Compound & Space group & Functional & Result \\
\hline
tetragonal Ge$_2$BC$_2$ & I4/mmm, No. 139 & PBEsol & unit cell volume 119.2 Å³; number of formula units Z 2 \\
B1 hafnium nitride & - & r²SCAN+rVV10 & unit cell volume (Z = 4) 92.00 Å³; volume per atom 11.50 Å³ \\